Calculated properties

CaCu3 (space group R-3m) | r2SCAN+SOC | volume of the unit cell (hexagonal axes, Z = 3) 216.4 Å³